* tetragonal Co4InSn6 (space group #121): r2SCAN meta-GGA E_hull 95 meV per atom, cohesive energy (E_coh) 3.62 eV atom⁻¹, density of states at the Fermi energy 0.45 per eV per atom, unrenormalized Sommerfeld coefficient γ0 11.7 mJ/(mol K²), crystal density 8.57 g/cc, formation energy with SOC 0.095 eV atom⁻¹
* La6ZnSe5 (space group C2/m): r²SCAN+rVV10 E_hull 16 meV per atom, cohesive energy (E_coh) 5.31 eV atom⁻¹, density of states at the Fermi energy 0.51 per eV per atom, unrenormalized Sommerfeld coefficient γ0 14.4 mJ/(mol K²), crystal density 6.27 g/cc
* tetragonal Sc5NiZn4 (space group #123): r2SCAN meta-GGA E_hull 3 meV per atom, cohesive energy (E_coh) 3.48 eV atom⁻¹, density of states at the Fermi energy 0.71 per eV per atom, unrenormalized Sommerfeld coefficient γ0 16.7 mJ/(mol K²), crystal density 5.07 g/cc
* tetragonal MgMnNi2 (space group #123): r2SCAN meta-GGA E_hull 21 meV per atom, cohesive energy (E_coh) 3.76 eV atom⁻¹, density of states at the Fermi energy 0.25 per eV per atom, unrenormalized Sommerfeld coefficient γ0 2.32 mJ/(mol K²), crystal density 6.26 g/cc
* monoclinic RbAgHgCl5 (space group #15): r²SCAN+rVV10 E_hull 65 meV per atom, cohesive energy (E_coh) 2.52 eV atom⁻¹, density of states at the Fermi energy 0.07 per eV per atom, unrenormalized Sommerfeld coefficient γ0 1.44 mJ/(mol K²), crystal density 4.19 g/cc, formation energy with SOC -1.105 eV atom⁻¹
* tetragonal TiRhPdSn (space group #119): r2SCAN meta-GGA E_hull 46 meV per atom, cohesive energy (E_coh) 5.03 eV atom⁻¹, density of states at the Fermi energy 0.28 per eV per atom, unrenormalized Sommerfeld coefficient γ0 2.64 mJ/(mol K²), crystal density 9.77 g/cc, formation energy with SOC -0.658 eV atom⁻¹
* CaY3Al8 (space group R3m): r2SCAN meta-GGA E_hull 10 meV per atom, cohesive energy (E_coh) 4.12 eV atom⁻¹, density of states at the Fermi energy 0.65 per eV per atom, unrenormalized Sommerfeld coefficient γ0 18.5 mJ/(mol K²), crystal density 3.55 g/cc
* tetragonal LaScSi (space group #129): r2SCAN meta-GGA E_hull 0.0 meV per atom, cohesive energy (E_coh) 4.91 eV atom⁻¹, density of states at the Fermi energy 0.60 per eV per atom, unrenormalized Sommerfeld coefficient γ0 4.20 mJ/(mol K²), crystal density 4.59 g/cc